HSE06 gives S on O's site next to interstitial Na in alpha-quartz SiO2 (P3221) an acceptor level (0/-) above E_v of 5.54 eV and an acceptor level (0/-) below E_c of 2.25 eV.
r2SCAN predicts that orthorhombic B2Cs2LiNdO6 (Pbcm, orthorhombic) (calculated at 300 K) has a third-order force as a percentage of the second-order force for classical thermal displacements of 16.
r2SCAN+rVV10 predicts that rhombohedral As2CaIn2 (R-3m, rhombohedral) has a minimum In–As interatomic distance of 2.69 Å and a minimum Ca–As interatomic distance of 3.01 Å.
r2SCAN+rVV10 gives monoclinic Br3HgI (C2/m, monoclinic) a spectral width of the hyperbolic regime of 1.43 eV and a mean interband ε″ (800–2500 nm) of 0.36.
r2SCAN predicts that monoclinic CuRbS3Ti (P21/m, monoclinic) has a V/N of 22 Å^3/atom.
r2SCAN+U gives Na8Fe2O7 (P21/c) a computed energy gap of 2.5 eV.
HSE06 gives hexagonal DyPdSb (P63mc, hexagonal) a thermopower S (undoped, T = 300 K) of -13 μV K⁻¹, a thermopower S (undoped, T = 600 K) of -5 μV K⁻¹ and a thermopower S (undoped, T = 900 K) of 2 μV K⁻¹.
r2SCAN+U gives cubic perovskite KO3U a mean Bader charge on potassium atoms of 0.85 e, a mean Bader charge on uranium atoms of 2.84 e and a mean Bader charge on oxygen atoms of -1.23 e.
r2SCAN+rVV10 predicts that defect stannite HgIn2Te4 has an elastic stiffness constant C33 of 40.7 GPa, an elastic stiffness constant C44 of 19.4 GPa and an elastic stiffness constant C66 of 26.0 GPa. Measurements on HgIn2Te4 (I-42m) find a C33 of 44.7 GPa (defect stannite, single crystal, 77 K or room temperature, ultrasonic pulse superposition), a C44 of 21.4 GPa (defect stannite, single crystal, 77 K, ultrasonic) and a C66 of 24.1 GPa (defect stannite, single crystal, ultrasonic pulse superposition).
PBEsol predicts that orthorhombic AsMgPSn (I212121, orthorhombic) has an enthalpy of formation of -0.3 eV atom⁻¹.
r2SCAN+U predicts that orthorhombic Ba2Mn2O5 (Imma, orthorhombic) has a density of 5.79 g/cc.
r2SCAN+rVV10 predicts that orthorhombic Br5SbSr4 (Immm, orthorhombic) has a splitting of the top two valence bands of 0.21 eV.